Computed values

Q: What does HSE06 give for F on O's site next to interstitial O in cubic Y2O3 (space group Ia-3) (remark: F_O–O_i(-1) has rearranged away from the named sites)?
A: The μ_spin(q = -1) is 0 μ_B.